Q: What does r²SCAN give for hexagonal In3IrLa3Si2 [P-62m, hexagonal]?
A: The maximum ρλ over the transport axes is 61.4 ×10⁻¹⁶ Ω m².